r2SCAN predicts that orthorhombic CaBiF<sub>7</sub> [Pmmn] has a total magnetic moment per formula unit of 0.00 μB.